Simulation summary

* VTaSi in P4/nmm, no. 129, with the lattice vectors of HfTaSi: PBEsol+DMFT γ_el 14.733 mJ/(mol K²)
* Ta₃GaC in Cmcm, no. 63: r2SCAN meta-GGA energy above the convex hull 4 meV/atom, E_coh per atom 7.42 eV per atom, density of states at the Fermi level 0.38 per eV per atom, bare electronic specific heat coefficient γ 4.45 mJ/(mol K²), mass density 14.23 g/cm³, formation energy E_f calculated with spin–orbit coupling (SOC) -0.570 eV per atom
* SrZnP₂ in Pnma, no. 62: r2SCAN meta-GGA energy above the convex hull 78 meV/atom, E_coh per atom 3.31 eV per atom, density of states at the Fermi level 0.07 per eV per atom, bare electronic specific heat coefficient γ 0.64 mJ/(mol K²), mass density 4.24 g/cm³
* Sr₃Sn₅S₁₂ in Ia3̄d, no. 230: r²SCAN+rVV10 energy above the convex hull 60 meV/atom, E_coh per atom 4.08 eV per atom, density of states at the Fermi level 0.19 per eV per atom, bare electronic specific heat coefficient γ 9.2 mJ/(mol K²), mass density 3.99 g/cm³, formation energy E_f calculated with spin–orbit coupling (SOC) -1.071 eV per atom
* Sr₂NiCu in P6₃/mmc, no. 194: r²SCAN+DMFT at 600 K with a fixed double counting magnetic-ion PDOS normalized to the total DOS at the poorer DMFT gap edge (0 when the gap is absent or determined by a wide band) 0.00 %, electronic heat capacity coefficient by DMFT 8.12 mJ/(mol K²)
* TiRuCoGa in F-43m: PBEsol+DMFT γ_el 1.184 mJ/(mol K²)
* Ti₈PdSi₂Sb₄ in I4̄2m, no. 121: r2SCAN meta-GGA energy above the convex hull 0.0 meV/atom, E_coh per atom 4.78 eV per atom, density of states at the Fermi level 0.79 per eV per atom, bare electronic specific heat coefficient γ 27.9 mJ/(mol K²), mass density 6.46 g/cm³, formation energy E_f calculated with spin–orbit coupling (SOC) -0.707 eV per atom
* Ba₂MnO₃ in C2/c, no. 15: harmonic phonons (r²SCAN+U, with PBEsol+U's Born charges) ratio of upper to lower edge of the lowest phonon band gap (r2SCAN+U, 1 if no gap) 1.12, zero-point vibrational energy (ZPVE) calculated with r2SCAN+U 41.1 meV/atom, phonon entropy at 298 K calculated with r²SCAN+U 179.4 J/(mol K), harmonic isochoric heat capacity at 298 K from r2SCAN with a Hubbard U correction 133.2 J/(mol K)
* amorphous Ti89Ta11 oxide: r²SCAN+rVV10 (remark: a learned potential made the glass) vibrational entropy S_vib at 300 K 2.08 k_B per atom, zero-point energy per atom 74.5 meV/atom
* ZnInGaSe2S2 in C2: r2SCAN meta-GGA constant-volume heat capacity at 50 K 53.9 J/(mol K), constant-volume heat capacity at 100 K 104.3 J/(mol K), constant-volume heat capacity at 200 K 148.4 J/(mol K), constant-volume heat capacity at 298 K 161.7 J/(mol K), constant-volume heat capacity at 600 K 171.5 J/(mol K), constant-volume heat capacity at 1000 K 173.6 J/(mol K)
* Ba₂PtH₆ in Cmce, no. 64: r2SCAN meta-GGA vibrational entropy at 50 K 34.2 J/(mol K), vibrational entropy at 100 K 76.5 J/(mol K), vibrational entropy at 200 K 130.5 J/(mol K), vibrational entropy at 298 K 172.8 J/(mol K), vibrational entropy at 600 K 276.3 J/(mol K), vibrational entropy at 1000 K 371.7 J/(mol K)
* ThPt3 in Pm-3m: r²SCAN, harmonic, at constant volume harmonic heat capacity C_V at 298 K (r2SCAN) 97.6 J/(mol K)
* MoFe₃Ir₁₂ in P4/mmm, no. 123: r2SCAN meta-GGA energy above the convex hull 15 meV/atom, E_coh per atom 6.73 eV per atom, density of states at the Fermi level 0.78 per eV per atom, bare electronic specific heat coefficient γ 29.4 mJ/(mol K²), mass density 19.09 g/cm³, formation energy E_f calculated with spin–orbit coupling (SOC) -0.163 eV per atom
* CaFeIrGe2 in C2: PBEsol+DMFT γ_el 30.345 mJ/(mol K²)
* La₃Co₃Sb in P2₁/m, no. 11: r2SCAN meta-GGA energy above the convex hull 124 meV/atom, E_coh per atom 4.44 eV per atom, density of states at the Fermi level 0.66 per eV per atom, bare electronic specific heat coefficient γ 10.92 mJ/(mol K²), mass density 6.82 g/cm³, formation energy E_f calculated with spin–orbit coupling (SOC) -0.369 eV per atom
* CoPdSi in P4/nmm: r2SCAN meta-GGA energy above the convex hull 54 meV/atom, E_coh per atom 4.95 eV per atom, density of states at the Fermi level 0.62 per eV per atom, bare electronic specific heat coefficient γ 4.38 mJ/(mol K²), mass density 8.55 g/cm³